First-principles data

We ran r2SCAN on MgTa2O6 in Cmmm and found that its volume of the conventional unit cell is 413.7 Å³ and its number of atoms in the cell is 36. When NbVAs in Pnma is calculated with r2SCAN, the volume of the conventional unit cell (12 atoms) is 182.0 Å³ and the volume per atom is 15.17 Å³.